First-principles data

ZrO₂ (Pca2₁), Zr interstitial (Zrᵢ); HSE06 (remark: further charges may be stable); (4+/2+) charge transition level above the VBM 3.59 eV; (4+/2+) charge transition level below the CBM 1.91 eV; (2+/+) charge transition level above the VBM 3.67 eV; (2+/+) charge transition level below the CBM 1.84 eV; (+/0) charge transition level above the VBM 4.00 eV; (+/0) charge transition level below the CBM 1.51 eV
Sr₂GaGeN (P2₁/m), Si dopant on a Ga site (Si_Ga); DD-RSH-CAM (remark: further charges may be stable); (+/0) charge transition level above the VBM 0.49 eV; (+/0) charge transition level below the CBM 0.02 eV
AuAlSe₂ (Ibam), Mg dopant on an Al site (Mg_Al); HSE06; (0/-) charge transition level above the VBM 0.07 eV; (0/-) charge transition level below the CBM 1.97 eV
β-Ga2O3 (C2/m), Al on Ga's site next to a vacancy of Ga; r2SCAN (remark: Al_Ga–v_Ga can rearrange into a lower defect); (0/-) charge transition level above the VBM 0.53 eV
InGeTe₃ (P3̄1m), As dopant on a Te site (As_Te); r2SCAN+rVV10 with HSE06 band edges (remark: further charges may be stable); (2+/-) charge transition level above the VBM 0.19 eV; (2+/-) charge transition level below the CBM 0.86 eV
SrTiSiO₅ (C2/c), N dopant on an O site (N_O), on the 8f position with (x, y, z) = (0.19, 0.43, 0.9); HSE06 (remark: further charges may be stable); (3+/2+) charge transition level above the VBM 1.36 eV; (3+/2+) charge transition level below the CBM 3.17 eV; (2+/+) charge transition level above the VBM 2.30 eV; (2+/+) charge transition level below the CBM 2.22 eV; (+/-) charge transition level above the VBM 2.33 eV; (+/-) charge transition level below the CBM 2.19 eV
4H-SiC (P63mc), Cl on C's site next to interstitial C; HSE06 (remark: Cl_C–C_i(+1) has rearranged away from the named sites; Cl_C–C_i(0) has rearranged away from the named sites); (+/0) charge transition level above the VBM 2.79 eV; (+/0) charge transition level below the CBM 0.35 eV
Ag₂InBS₄ (I4̄), S vacancy defect (Vac_S); HSE06; (2+/0) charge transition level above the VBM 0.55 eV; (2+/0) charge transition level below the CBM 1.60 eV
LaInS₃ (Pnma), Cr dopant on an In site (Cr_In); HSE06; (2+/0) charge transition level above the VBM 0.68 eV; (2+/0) charge transition level below the CBM 1.11 eV; (0/-) charge transition level above the VBM 1.59 eV; (0/-) charge transition level below the CBM 0.20 eV
Hf₃O₃N₂ (Cmcm), Hf vacancy defect (Vac_Hf), crystallographic site 4c, frac. coords. [0, 0.19, 0.25]; r2SCAN with HSE06 band edges; (2+/+) charge transition level above the VBM 1.50 eV; (2+/+) charge transition level below the CBM 3.07 eV; (+/0) charge transition level above the VBM 1.87 eV; (+/0) charge transition level below the CBM 2.71 eV; (0/4-) charge transition level above the VBM 2.17 eV; (0/4-) charge transition level below the CBM 2.41 eV
alpha-Al₂O₃ (R3̄c), Cl–C defect pair (Cl_O–C_Al); HSE06 (remark: C_Al–Cl_O can rearrange into a lower defect); (2+/+) charge transition level above the VBM 4.09 eV; (2+/+) charge transition level below the CBM 4.01 eV; (+/0) charge transition level above the VBM 4.70 eV; (+/0) charge transition level below the CBM 3.40 eV
CaLu2O4 (Pnma), Zr on Lu's site, site 4c at 0.08 0.25 0.89; DD-RSH-CAM (remark: further charges may be stable); (+/0) charge transition level above the VBM 6.22 eV; (+/0) charge transition level below the CBM 0.63 eV; (0/-) charge transition level above the VBM 6.31 eV; (0/-) charge transition level below the CBM 0.54 eV